DFT results

TiRuAgAl (space group I-4m2) by PET-MAD-S 1.6 (machine-learned potential) -> lowest optical phonon at the zone centre (negative if imaginary) 137.1 cm⁻¹
InGaAlN3 (space group P3m1) by PET-MAD-S 1.6 (machine-learned potential) -> lowest optical phonon at the zone centre (negative if imaginary) 92.25 cm⁻¹
AuCuIn (space group F-43m) by GGA-PBEsol -> lowest optical phonon at the zone centre (negative if imaginary) 116.4 cm⁻¹
Ti2CuGa (space group P4/mmm) by PET-OMAD-S (machine-learned potential) -> lowest optical phonon at the zone centre (negative if imaginary) 124.4 cm⁻¹
α-quartz SiO2 (space group P3221) by PET-OMat-S (machine-learned potential) -> lowest optical phonon at the zone centre (negative if imaginary) 120.4 cm⁻¹, mean lattice thermal conductivity at 300 K 5.615 W/(m K), lattice thermal conductivity across the c axis at 300 K 4.445 W/(m K), lattice thermal conductivity along the c axis at 300 K 7.956 W/(m K), mean lattice thermal conductivity at 300 K with a single isotope of each element 5.628 W/(m K); vs measured: thermal conductivity = 7.69 W/(m K) (quartz), thermal conductivity = 6.2 W/(m K) (low quartz, single crystal, in the basal plane, 298 K), thermal conductivity = 12 W/(m K) (α-quartz, along c, 273 K)
TiWAl6 (space group P4/mmm) by GGA-PBEsol -> lowest optical phonon at the zone centre (negative if imaginary) 132.2 cm⁻¹, resistivity from phonons at 300 K (in the basal plane) 43.92 μΩ cm, resistivity from phonons at 300 K (along c) 53.08 μΩ cm, electron-phonon coupling constant λ 0.239, electrons' mean free path at 300 K 7.857 nm
TiMoN (space group I41md) by GGA-PBEsol -> lowest optical phonon at the zone centre (negative if imaginary) 107.9 cm⁻¹
rock-salt SrO (space group Fm-3m), +1.5% biaxial strain in the (001) plane by GGA-PBEsol -> lowest optical phonon at the zone centre (negative if imaginary) 170.8 cm⁻¹
Ti2NbVN4 (space group Cmmm) by PET-MAD-S 1.6 (machine-learned potential) -> lowest optical phonon at the zone centre (negative if imaginary) -203.6 cm⁻¹
CdHgSe2 (space group P-4m2), under biaxial strain of +1% in the (001) plane, other dimensions fixed by WC -> lowest optical phonon at the zone centre (negative if imaginary) 28.44 cm⁻¹
MoSiC2 (space group R3m) by PET-MAD-S 1.6 (machine-learned potential) -> lowest optical phonon at the zone centre (negative if imaginary) 175.4 cm⁻¹
WGeV (space group I4mm) by SevenNet-l3i5 (machine-learned potential) -> lowest optical phonon at the zone centre (negative if imaginary) 120.8 cm⁻¹
β-Sn (space group I41/amd), -2.4% biaxial strain in the (001) plane by GGA-PBEsol -> lowest optical phonon at the zone centre (negative if imaginary) 50.23 cm⁻¹
AuAg2Sn (space group P-6m2) by PET-OMat-S (machine-learned potential) -> lowest optical phonon at the zone centre (negative if imaginary) 36.14 cm⁻¹
CdPbO3 (space group R-3c) by GGA-PBEsol -> lowest optical phonon at the zone centre (negative if imaginary) -168.8 cm⁻¹
TiNbCN (space group I41md) by PET-OMat-S (machine-learned potential) -> lowest optical phonon at the zone centre (negative if imaginary) 164.1 cm⁻¹
NbRuRhAl (space group P4mm) by GGA-PBEsol -> lowest optical phonon at the zone centre (negative if imaginary) 134.4 cm⁻¹
NbWSi4 (space group P4/mmm) by r²SCAN -> lowest optical phonon at the zone centre (negative if imaginary) 168.8 cm⁻¹
H2Hg2SiO5 (space group Imm2) by MACE-MPA-0 (machine-learned potential) (remark: doubtful: it relaxed to a cell whose proportions differ from the given one's by over 8%) -> lowest optical phonon at the zone centre (negative if imaginary) -101.5 cm⁻¹
TiAgAl2 (space group I-4m2) by r²SCAN -> lowest optical phonon at the zone centre (negative if imaginary) 156.5 cm⁻¹
AgCu2Al (space group P-3m1) by GGA-PBEsol -> lowest optical phonon at the zone centre (negative if imaginary) 73.98 cm⁻¹, resistivity from phonons at 300 K (in the basal plane) 5.644 μΩ cm, resistivity from phonons at 300 K (along c) 6.290 μΩ cm, electron-phonon coupling constant λ 0.260, electrons' mean free path at 300 K 17.77 nm
GaAlAs2 (space group R-3m) by GGA-PBEsol -> lowest optical phonon at the zone centre (negative if imaginary) 91.95 cm⁻¹
Ir2CS (space group P63/mmc) by PET-OMat-S (machine-learned potential) -> lowest optical phonon at the zone centre (negative if imaginary) -100.4 cm⁻¹
InB3P4 (space group I-42m) by DFT-LDA -> lowest optical phonon at the zone centre (negative if imaginary) 148.5 cm⁻¹
ScBi2FeO6 (space group R3) by PET-OMat-S (machine-learned potential) -> lowest optical phonon at the zone centre (negative if imaginary) 82.03 cm⁻¹
Cd4SeTe3 (space group P3m1), -2% isotropic strain within the (0001) plane by MACE-MPA-0 (machine-learned potential) -> lowest optical phonon at the zone centre (negative if imaginary) 22.18 cm⁻¹
ScBiO2Te (space group I4mm), -3% isotropic strain within the (110) plane by GGA-PBEsol -> lowest optical phonon at the zone centre (negative if imaginary) 60.09 cm⁻¹
NbZr2CN2 (space group I4mm) by MACE-MPA-0 (machine-learned potential) -> lowest optical phonon at the zone centre (negative if imaginary) 110.5 cm⁻¹
Mo3Al5 (space group P4/mmm) by r²SCAN -> lowest optical phonon at the zone centre (negative if imaginary) 99.50 cm⁻¹
Ga2PAs (space group P3m1), -3% biaxial strain in the (10-10) plane by GFN1-xTB (tight binding) -> lowest optical phonon at the zone centre (negative if imaginary) 51.28 cm⁻¹
cubic perovskite CsHgF3 by GGA-PBEsol -> lowest optical phonon at the zone centre (negative if imaginary) 56.06 cm⁻¹
TaWSi (space group P3m1) by r²SCAN -> lowest optical phonon at the zone centre (negative if imaginary) 96.15 cm⁻¹